Calculations on MoI<sub>2</sub> in Cmce with vdW-DF-cx yield a ΔH<sub>f</sub> of -0.35 eV atom⁻¹. Experimentally, MoI2 (Cmce) has a formation enthalpy of -105 kJ/mol, or -0.363 eV/atom.
With MACE-MPA-0 (machine-learned potential), we obtain for Ba2Ir2CoRhB4 in C222 a ΔH<sub>f</sub> of -0.44 eV atom⁻¹.
With r2SCAN+D3(BJ), we obtain for Sc<sub>6</sub>SiGe<sub>2</sub>Br<sub>6</sub> in C2/m a ΔH<sub>f</sub> of -1.63 eV atom⁻¹.
Calculations on La2CoPdGe4Si2 in P4mm (1 + 1 superlattice) with WC (remark: doubtful: it includes the strain energy of another functional's geometry) yield a ΔH<sub>f</sub> of -0.71 eV atom⁻¹.
Calculations on SrFe<sub>2</sub>SiP in I4mm with RPA@r2SCAN yield a ΔH<sub>f</sub> of -0.52 eV atom⁻¹.
Calculations on ordered Mg<sub>0.75</sub>Hg<sub>0.25</sub>O in Pmn2<sub>1</sub> with DFT (r2SCAN) yield a ΔH<sub>f</sub> of -2.20 eV atom⁻¹.
With r2SCAN+rVV10, we obtain for C<sub>36</sub>H<sub>26</sub>Br<sub>2</sub>N<sub>2</sub>O<sub>8</sub> in P-1 a ΔH<sub>f</sub> of -0.21 eV atom⁻¹.
With r2SCAN+rVV10, we obtain for PbBAsS4 in P21 a ΔH<sub>f</sub> of -0.45 eV atom⁻¹.
Calculations on Ti<sub>2</sub>VGa<sub>2</sub> in P4/mbm with DFT (r2SCAN) yield a ΔH<sub>f</sub> of -0.43 eV atom⁻¹.
With MACE-MPA-0 (machine-learned potential), we obtain for Na<sub>2</sub>AgNbO<sub>4</sub> in I-42m a ΔH<sub>f</sub> of -1.93 eV atom⁻¹.
Calculations on Ca2AgCu2 in C2/c with DFT (r2SCAN) yield a ΔH<sub>f</sub> of -0.15 eV atom⁻¹.
With optB86b-vdW, we obtain for ZrSHCl in R3m (remark: doubtful: it includes the strain energy of another functional's geometry) a ΔH<sub>f</sub> of -1.51 eV atom⁻¹.
Calculations on Hf<sub>2</sub>Ni<sub>4</sub>ZnGa in P-3m1 with DFT (r2SCAN) yield a ΔH<sub>f</sub> of -0.52 eV atom⁻¹.
Calculations on orthorhombic Sr₂AlZrS₅ in No. 36 with DFT (r2SCAN) yield a ΔH<sub>f</sub> of -1.94 eV atom⁻¹.
With hybrid DFT (HSE06), we obtain for Ru3Ir in P63/mmc (remark: doubtful: it includes the strain energy of another functional's geometry) a ΔH<sub>f</sub> of -0.05 eV atom⁻¹.
Calculations on Pd4Au3Bi in I4/mmm with DFT (r2SCAN) yield a ΔH<sub>f</sub> of -0.16 eV atom⁻¹.